Within PBEsol, Hf<sub>2</sub>Fe<sub>3</sub>Ni<sub>4</sub> in C2/m is found to have a mean distance from the Fe site to its 8 nearest neighbours of 2.387 Å.